Calculated properties

At the r²SCAN level, NiBe2 (Fddd) shows a heat of formation of -0.33 eV per atom.
At the r²SCAN level, tetragonal Pt2Pd9Mn (P4/mmm) shows a heat of formation of -0.14 eV per atom.
According to r²SCAN, LaNiSbO6 (P312) has a heat of formation of -2.03 eV per atom.
At the r²SCAN level, tetragonal Bi3AlHf2 (P-4m2) shows a heat of formation of -0.18 eV per atom.
According to rMS-RPBEl, rhombohedral Ga5PAs2Sb2 (R3m) (remark: doubtful: it includes the strain energy of another functional's geometry) has a heat of formation of -0.22 eV per atom.
At the r2SCAN+rVV10 level, TaV2Se2S4 (P3m1) shows a heat of formation of -0.96 eV per atom.
According to r²SCAN, hexagonal Li5Cd (P-62m) has a heat of formation of -0.13 eV per atom.
According to HSE06, trigonal AlSc4YN6 (P3m1) has a heat of formation of -1.84 eV per atom.
At the PBEsol level, trigonal AlMn6Ti4Ge (P-3m1) shows a heat of formation of -0.35 eV per atom.
According to optB86b-vdW, triclinic SnAg2BeTe3Se (P1) (remark: doubtful: it includes the strain energy of another functional's geometry) has a heat of formation of -0.18 eV per atom.
At the r²SCAN level, tetragonal USbSe (P4/nmm) shows a heat of formation of -1.22 eV per atom.
At the r²SCAN level, tetragonal BePt5Rh2TiSi (I4mm) shows a heat of formation of -0.73 eV per atom.
At the PBEsol level, rhombohedral In7P2As5 (R3m) shows a heat of formation of -0.19 eV per atom.
At the r²SCAN level, hexagonal GaZnMo4C2 (P-6m2) shows a heat of formation of -0.07 eV per atom.
At the r²SCAN level, hexagonal TlPdCe (P-62m) shows a heat of formation of -0.69 eV per atom.
According to r²SCAN, a sheet of In2Sb2STe5 (remark: doubtful: it includes the strain energy of another functional's geometry) has a heat of formation of -0.26 eV per atom.